CoPuRbS₃ (space group Cmcm); r2SCAN; hull distance: 0.0 meV/atom; crystal binding energy relative to isolated atoms: 4.42 eV atom⁻¹; density of states at the Fermi level: 0.14 per eV per atom; γ_bare: 2.04 mJ/(mol K²); ρ: 5.29 g cm⁻³; formation energy per atom including spin-orbit coupling: -1.497 eV atom⁻¹
chalcopyrite BeGeP₂; PET-OMAD-S (machine-learned potential); direction-averaged CLTE at 300 K: 4.151 ppm/K; mode-averaged Grüneisen parameter at T = 300 K: 0.561; C_P(T = 300 K): 79.28 J/(mol K); S_298.15: 81.64 J/(mol K)
Au₄Cu₃Pd (space group P4/mmm); r2SCAN; hull distance: 10 meV/atom; crystal binding energy relative to isolated atoms: 3.76 eV atom⁻¹; density of states at the Fermi level: 0.30 per eV per atom; γ_bare: 5.60 mJ/(mol K²); ρ: 15.08 g cm⁻³; formation energy per atom including spin-orbit coupling: -0.091 eV atom⁻¹
CdLuNi₄ (space group F-43m); PBEsol+DMFT; Sommerfeld constant: 15.306 mJ/(mol K²)
La₄Mg₅Sr (space group P4/mmm); r2SCAN; hull distance: 13 meV/atom; crystal binding energy relative to isolated atoms: 2.72 eV atom⁻¹; density of states at the Fermi level: 0.84 per eV per atom; γ_bare: 19.7 mJ/(mol K²); ρ: 3.90 g cm⁻³
a-Si–Al–Zr–O–N (32.9 at.% Si, 4.9 at.% Al, 2.8 at.% Zr, 20.2 at.% O and 39.2 at.% N); r2SCAN+rVV10 (remark: a learned potential made the glass); lattice vibrational entropy at 300 K: 1.38 k_B per atom; zero-point energy (ZPE): 105 meV/atom
CaRuIn4 (space group Cmcm); r2SCAN; hull distance: 123 meV/atom; crystal binding energy relative to isolated atoms: 3.28 eV atom⁻¹; density of states at the Fermi level: 0.64 per eV per atom; γ_bare: 9.06 mJ/(mol K²); ρ: 7.10 g cm⁻³
TaNbPd6 (space group P-6m2); PBEsol+DMFT; Sommerfeld constant: 9.728 mJ/(mol K²)
CuZnRhF6 (space group P42nm); r2SCAN; Cv (T = 50 K): 39.6 J/(mol K); Cv (T = 100 K): 100.8 J/(mol K); Cv (T = 200 K): 168.3 J/(mol K); Cv (T = 298 K): 194.4 J/(mol K); Cv (T = 600 K): 216.0 J/(mol K); Cv (T = 1000 K): 221.4 J/(mol K)
a-Ta–Al–O (18.6 at.% Ta, 14 at.% Al and 67.4 at.% O); r2SCAN+rVV10 (remark: a learned potential made the glass); lattice vibrational entropy at 300 K: 2.14 k_B per atom; zero-point energy (ZPE): 78.8 meV/atom
NbV₄W₅ (space group P4/mmm); r2SCAN; hull distance: 43 meV/atom; crystal binding energy relative to isolated atoms: 6.55 eV atom⁻¹; density of states at the Fermi level: 0.78 per eV per atom; γ_bare: 18.4 mJ/(mol K²); ρ: 13.55 g cm⁻³; formation energy per atom including spin-orbit coupling: -0.038 eV atom⁻¹
In₂Pd (space group Fddd); r2SCAN; hull distance: 42 meV/atom; crystal binding energy relative to isolated atoms: 3.41 eV atom⁻¹; density of states at the Fermi level: 0.31 per eV per atom; γ_bare: 2.19 mJ/(mol K²); ρ: 9.08 g cm⁻³
SbSiTe3 (space group R-3); first-order quasi-harmonic phonons in HSE06+D3 (with r2SCAN's k-mesh correction) (remark: relaxed again to a c axis 9% shorter than its try's); HSE06 direction-averaged linear CTE at 300 K: 10.6 ppm/K; average Grüneisen parameter at 300 K (HSE06): 0.74; isobaric molar heat capacity at 300 K using the HSE06 hybrid functional: 118.0 J/(mol K); thermal pressure coefficient γ_V at 300 K calculated with HSE06: 0.97 MPa/K
NbCrPt6 (space group P4/mmm); r2SCAN; hull distance: 0.0 meV/atom; crystal binding energy relative to isolated atoms: 6.04 eV atom⁻¹; density of states at the Fermi level: 0.64 per eV per atom; γ_bare: 12.00 mJ/(mol K²); ρ: 17.83 g cm⁻³; formation energy per atom including spin-orbit coupling: -0.521 eV atom⁻¹
a-In–Si–O (28.6 at.% In, 9.5 at.% Si and 61.9 at.% O); r2SCAN+rVV10 (remark: a learned potential made the glass); lattice vibrational entropy at 300 K: 2.43 k_B per atom; zero-point energy (ZPE): 72.3 meV/atom
Al₉Ni₃Sc (space group R32); r2SCAN; hull distance: 0.0 meV/atom; crystal binding energy relative to isolated atoms: 4.41 eV atom⁻¹; density of states at the Fermi level: 0.17 per eV per atom; γ_bare: 5.2 mJ/(mol K²); ρ: 3.84 g cm⁻³